First-principles data

Compound, Symmetry, Theory, Remark, Result
BiIrSe, R3, r2SCAN+rVV10, -, "conventional cell volume (hexagonal axes, Z = 12) 757.8 Å³"
Mn2VO4, Cm, r2SCAN+U, -, cell volume (28 atoms) 314.2 Å³
Co3Mn4O8, R-3m, r2SCAN+U, -, "volume of the unit cell (hexagonal axes, Z = 3) 482.4 Å³; volume per atom 10.72 Å³"
Hf4ZrN4, I4/m, HSEsol, -, cell volume (18 atoms) 228.3 Å³
Ti5Sb, Cmmm, MACE-MPA-0 (machine-learned potential), doubtful: it relaxed to a cell whose proportions differ from the given one's by over 8%, unit cell volume (Z = 2) 211.3 Å³
CrIr2Ag, C2/m, r2SCAN meta-GGA, -, unit-cell volume 1855 Å³; number of atoms in the cell 128
BaCu2O2, I41/amd, r2SCAN+D3(BJ), -, conventional cell volume (20 atoms) 323.8 Å³
La4Ru2Cl, R-3m, r2SCAN+rVV10, -, "volume of the conventional unit cell (hexagonal axes, Z = 3) 602.9 Å³; volume per atom 28.71 Å³"